compound; symmetry; theory; clamped-ion dielectric permittivity ε(∞); vibrational part of the static dielectric constant; refractive index n; birefringence; reflectivity below the band gap; electronic polarizability [Å³ per formula unit]
TlFeF3; Cmmm; r²SCAN+U and HSE06; 3.13; 16.3; 1.77; 0.022; 0.077; 7.24